According to r2SCAN, a neutral nitrogen vacancy (VN) in Mn2NSiY (space group Cmcm) (under nitrogen-rich conditions) has a unrelaxed formation energy of 3.52 eV and a change of net moment of 0.0 μB. At the r2SCAN level, a neutral sulfur vacancy (VS) in AgGaMg2S4 (space group I-42m) (under sulfur-rich conditions) shows a unrelaxed formation energy of 4.29 eV and a change of net moment of 0.0 μB. At the r2SCAN level, a neutral oxygen vacancy (VO) in delafossite AgO2Sc (space group R-3m) (under oxygen-rich conditions) shows a unrelaxed formation energy of 5.53 eV and a change of net moment of 0.0 μB. According to r2SCAN, a neutral oxygen vacancy (Vac_O) in IrO5V (space group C2/c) (4e site (0, 0.95, 0.25), under O-rich conditions) has a unrelaxed formation energy of 3.58 eV.